{"formula": "KMgMoF6", "sg": "Imma", "xc": "r2SCAN+U", "other spins edge below the valence band top [eV]": 2.85, "other spins edge above the conduction band bottom [eV]": 0.07}
{"formula": "CaNbB2O6", "sg": "R-3, #148", "xc": "r2SCAN", "other spins edge below the valence band top [eV]": 3.35, "other spins edge above the conduction band bottom [eV]": 0.38}